First-principles data

Task: estimate the r2SCAN+U result for FrUCl6 [R-3m, rhombohedral].
Answer: Vzz at the Fr nucleus -1.12 ×10²¹ V/m², asymmetry parameter of the electric field gradient at Fr 0.00, Vzz at the Cl nucleus 5.67 ×10²¹ V/m², asymmetry parameter of the electric field gradient at Cl 0.31, Cl NQCC (absolute value) 11.2 MHz and highest zero-field quadrupole resonance frequency of the Cl nuclei 5.69 MHz

Task: estimate the r2SCAN+U+rVV10 result for Tl2MnF5·H2O [Cmcm].
Answer: Vzz at the Tl nucleus -2.78 ×10²¹ V/m², asymmetry parameter of the electric field gradient at Tl 0.49, Vzz at the Mn nucleus -6.53 ×10²¹ V/m², asymmetry parameter of the electric field gradient at Mn 0.13, Mn NQCC (absolute value) 52.1 MHz and highest zero-field quadrupole resonance frequency of the Mn nuclei 15.6 MHz

Task: estimate the r²SCAN result for LaPd6Si6 [Ibam, orthorhombic].
Answer: Vzz at the La nucleus 4.93 ×10²¹ V/m², asymmetry parameter of the electric field gradient at La 0.83, La NQCC (absolute value) 24.6 MHz and highest zero-field quadrupole resonance frequency of the La nuclei 4.87 MHz

Task: estimate the r2SCAN+rVV10 result for Rb2NaIn3Br6 [C2/m, monoclinic].
Answer: Vzz at the Rb nucleus -1.22 ×10²¹ V/m², asymmetry parameter of the electric field gradient at Rb 0.79, Rb NQCC (absolute value) 3.93 MHz, highest zero-field quadrupole resonance frequency of the Rb nuclei 2.16 MHz, Vzz at the Na nucleus 0.54 ×10²¹ V/m² and asymmetry parameter of the electric field gradient at Na 0.30

Q: What does r²SCAN give for ZrIn2 [Cmmm, orthorhombic]?
A: The Vzz at the Zr nucleus is 3.00 ×10²¹ V/m², the asymmetry parameter of the electric field gradient at Zr is 0.60, the Zr NQCC (absolute value) is 12.8 MHz and the highest zero-field quadrupole resonance frequency of the Zr nuclei is 3.61 MHz.

Task: estimate the r2SCAN+rVV10 result for AgInS2 [Pmn21, orthorhombic].
Answer: Vzz at the Ag nucleus 7.11 ×10²¹ V/m², asymmetry parameter of the electric field gradient at Ag 0.01, Vzz at the In nucleus -12.0 ×10²¹ V/m², asymmetry parameter of the electric field gradient at In 0.08, In NQCC (absolute value) 225 MHz and highest zero-field quadrupole resonance frequency of the In nuclei 37.5 MHz

Q: What does r²SCAN give for Gd3RhAu2In3 [P-62m, hexagonal]?
A: The Vzz at the Gd nucleus is -2.64 ×10²¹ V/m², the Gd NQCC (absolute value) is 81.0 MHz, the highest zero-field quadrupole resonance frequency of the Gd nuclei is 40.9 MHz, the Vzz at the Rh nucleus is 5.31 ×10²¹ V/m² and the asymmetry parameter of the electric field gradient at Rh is 0.32.

Q: What does r²SCAN give for ordered Sn0.875Ge0.125O2 [Immm, orthorhombic]?
A: The Vzz at the Ge nucleus is -3.50 ×10²¹ V/m², the asymmetry parameter of the electric field gradient at Ge is 0.97, the Ge NQCC (absolute value) is 16.6 MHz and the highest zero-field quadrupole resonance frequency of the Ge nuclei is 2.54 MHz.